Computed values

We ran r2SCAN+rVV10 on C12H9BrN2O (P-1) and found that its E_hull is 259 meV per atom, its cohesive energy of the solid is 5.17 eV/atom and its mass per unit volume is 1.79 g/cc.
When Sr6CdSnB6O18 (R-3, No. 148) is calculated with r²SCAN, the E_hull is 0.0 meV per atom, the cohesive energy of the solid is 6.06 eV/atom, the mass per unit volume is 4.62 g/cc and the formation energy with SOC is -2.823 eV/atom.
In the lab, KH2AsO4 (I-42d) shows a density of 2.867 g/cm³ (specific gravity). We ran r²SCAN on tetragonal monopotassium arsenate and found that its E_hull is 11 meV per atom, its cohesive energy of the solid is 3.93 eV/atom and its mass per unit volume is 2.92 g/cc.
We ran r2SCAN+rVV10 on C6H6Cl2HgN2O (P-1, No. 2) and found that its E_hull is 329 meV per atom, its cohesive energy of the solid is 4.41 eV/atom, its mass per unit volume is 3.05 g/cc and its formation energy with SOC is -0.183 eV/atom.
When C18H17N3OS (P-1, No. 2) is calculated with r2SCAN+rVV10, the E_hull is 183 meV per atom, the cohesive energy of the solid is 5.04 eV/atom and the mass per unit volume is 1.45 g/cc.
We ran r²SCAN on Rb2SOF4 (Cmcm) and found that its E_hull is 10 meV per atom, its cohesive energy of the solid is 3.61 eV/atom and its mass per unit volume is 3.51 g/cc.
When Pb6Te4O12Br4 (monoclinic) is measured, the density is 7.295 g/cm³ (single crystal, calculated from X-ray cell). We ran r²SCAN on Pb6Te4O12Br4 (C2/m, No. 12) and found that its E_hull is 0.0 meV per atom, its cohesive energy of the solid is 3.75 eV/atom, its mass per unit volume is 7.19 g/cc and its formation energy with SOC is -1.145 eV/atom.
We ran r2SCAN+U on MoRhO4 (I41md, No. 109) and found that its E_hull is 0.0 meV per atom and its mass per unit volume is 6.68 g/cc.